DFT results

| formula | space group | theory | remark | result |
|---|---|---|---|---|
| Hf2Zr2N3 | C2/m | PBEsol | - | cell volume V 185.8 Å³; number of formula units Z 2 |
| TiPdSi | Pnma, no. 62 | r²SCAN+D3(BJ) | - | conventional cell volume 173.3 Å³; number of formula units Z 4; volume per atom 14.44 Å³ |
| InBNAs | R3m | PBEsol | - | unit cell volume (hexagonal axes, Z = 6) 345.4 Å³; volume per atom 14.39 Å³ |
| B2Al2AsSb3 | Fmm2, no. 42 | PBEsol | - | unit cell volume (32 atoms) 700.4 Å³ |
| MnFe2Ni3 | Amm2, no. 38 | r2SCAN | doubtful | volume of the unit cell (12 atoms) 139.0 Å³ |
| Pb2SSe | P3m1 | r2SCAN | - | volume of the conventional unit cell 137.8 Å³; number of atoms in the cell 4; volume per atom 34.45 Å³ |
| K3Cu3Nb2O2Te6 | I2_13, no. 199 | r2SCAN | - | unit-cell volume 1945 Å³; number of formula units Z 4 |
| TiTa2Mo6 | P-31m, no. 162 | SevenNet-0 (machine-learned potential) | - | volume of the conventional unit cell (Z = 1) 148.3 Å³ |